First-principles data

Compound; Space group; Method; Energy of the lowest direct exciton by G0W0 and the Bethe-Salpeter equation [eV]
MgCd3Te4; Amm2; G0W0 with the Wannier-Mott model (from r2SCAN); 2.10